When NaCdAs (Pnma) is calculated with the RPA on a second structure type (on r2SCAN's orbitals), the relative energy of the half-Heusler form by the RPA is 45 meV per atom.